Calculated properties

Tl2MgSe2O6 in R-3m / r²SCAN / main component Vzz of the EFG tensor at Tl -4.38 ×10²¹ V/m² / electric field gradient asymmetry η at the thallium nucleus 0.00 / main component Vzz of the EFG tensor at Mg -0.114 ×10²¹ V/m² / electric field gradient asymmetry η at the magnesium nucleus 0.00 / magnitude of e²qQ/h at the Mg site 0.546 MHz / highest ν_NQR(Mg) 0.164 MHz
SrMg3TiN4 in I41/a, Ti vacancy / r2SCAN with HSE06 band edges / no. of unpaired electrons for defect charge +4 0.00 / no. of unpaired electrons for defect charge +3 1 / no. of unpaired electrons for defect charge +2 0.00 / no. of unpaired electrons for defect charge +1 1 / no. of unpaired electrons for defect charge 0 0.00 / no. of unpaired electrons for defect charge -1 3
CuZnMo2O8 in P1 / r²SCAN / me* 30.00 mₑ
GaIn4La15 in P4/mmm / r²SCAN / electron occupation of the 5d subshell per lanthanum atom 2.3 / occupied La 5d band center relative to the Fermi level -1.05 eV / electron occupation of the 4f subshell per lanthanum atom 0.1 / occupied La 4f band center relative to the Fermi level -0.75 eV / electron occupation of the 5s subshell per indium atom 1.2 / occupied In 5s band center relative to the Fermi level -5.16 eV
A15 Nb3Sb, neutral V_Nb, 32-atom host supercell / r²SCAN / mean radial displacement of the defect's first coordination shell (positive outward) 0.006 Å / largest displacement magnitude among host-lattice atoms 0.047 Å
rutile SnO2, ε = -3% along [001], all other strain components zero / rigid-ion Morse (force field) / lowest q = 0 optical phonon frequency ν_opt (minus sign if imaginary) 157.8 1/cm
AuScSr2O6 in Fm-3m, lattice fixed to that of Ba2ScAuO6 / HSE06 / theoretical lowest direct band-gap energy E_dir 3.107 eV
TiK2S3 in Cmcm / HSE06 / theoretical min. direct gap 2.05 eV